Computed values

Task: estimate the DFT (r2SCAN) result for U5Si2P2 in #64.
Answer: cell volume (Z = 4) 818.6 Å³

Q: What does r²SCAN+rVV10 give for Si2O3(OH)2·2H2O in #9?
A: The unit cell volume is 699.6 Å³, the number of formula units Z is 4 and the volume per atom is 11.66 Å³.

Q: What does DFT (r2SCAN) give for ZnPb2Ge2O7 in #113?
A: The volume of the conventional unit cell (24 atoms) is 366.4 Å³.

Task: estimate the hybrid DFT (HSE06) result for Pb2SnTeO4Br2 in #38.
Answer: unit cell volume 409.2 Å³, number of atoms in the cell 20 and volume per atom 20.46 Å³

Q: What does DFT (PBEsol) give for CoPb2 in C2/m?
A: The unit-cell volume (Z = 4) is 257.3 Å³ and the volume per atom is 21.45 Å³.

Task: estimate the DFT (PBEsol) result for NbTa4C4 in #87.
Answer: cell volume (18 atoms) 215.6 Å³ and volume per atom 11.98 Å³

Task: estimate the rSCAN result for zirconium mononitride in #194.
Answer: unit cell volume (Z = 4) 97.90 Å³

Q: What does hybrid DFT (HSE06) give for Sn3Sr2O8 in #12?
A: The volume of the unit cell is 387.0 Å³, the number of atoms in the cell is 26 and the volume per atom is 14.88 Å³.

Task: estimate the DFT (r2SCAN) result for Al3InP3As in #25.
Answer: unit-cell volume 178.2 Å³ and number of formula units Z 1

Task: estimate the DFT (PBE) result for ZrHf2SiO8 in #119.
Answer: volume of the conventional unit cell (Z = 2) 294.1 Å³

Task: estimate the rSCAN result for copper gallium selenide in #84.
Answer: unit-cell volume 220.8 Å³ and number of atoms in the cell 8

Q: What does DFT (r2SCAN) give for Mo9Ge in #11?
A: The cell volume V (20 atoms) is 309.6 Å³.

Q: What does DFT (PBEsol) give for Al4RhIr2 in #10?
A: The volume of the conventional unit cell is 206.3 Å³ and the number of formula units Z is 2.

Q: What does AM05 give for GaAl6PAs6 in Cm?
A: The cell volume V (28 atoms) is 641.2 Å³.

Task: estimate the r²SCAN+U result for Fe2V3Sb(PO4)6 in P1.
Answer: volume of the conventional unit cell (36 atoms) 443.9 Å³ and volume per atom 12.33 Å³

Task: estimate the r²SCAN+rVV10 result for CuCr2As2 in #63.
Answer: cell volume 1226 Å³ and number of formula units Z 16

Task: estimate the DFT (PBEsol) result for SnGe3 in #9.
Answer: cell volume 372.6 Å³ and number of atoms in the cell 16

Q: What does PET-MAD-S 1.6+D3(BJ) (machine-learned potential) give for TiRbCsF6 in #156?
A: The cell volume (Z = 1) is 151.8 Å³.

Task: estimate the PET-OMat-S (machine-learned potential) result for MnSc2S2Se2 in P1.
Answer: volume of the unit cell (Z = 1) 192.1 Å³

Q: What does DFT (PBEsol) give for LaSbS in I4/mmm?
A: The unit cell volume is 306.1 Å³ and the number of atoms in the cell is 12.

Q: What does DFT-LDA give for PbSnGe3Si3 in #6?
A: The volume of the unit cell (Z = 1) is 197.4 Å³ and the volume per atom is 24.67 Å³.

Q: What does DFT-LDA give for chromium monophosphide in #194?
A: The unit-cell volume (Z = 2) is 46.87 Å³.

Q: What does r²SCAN+rVV10 give for Ga3K2 in #139?
A: The unit-cell volume (Z = 4) is 535.2 Å³ and the volume per atom is 26.76 Å³.

Task: estimate the r²SCANh result for Pa2BaO6 in #193.
Answer: conventional cell volume (18 atoms) 338.4 Å³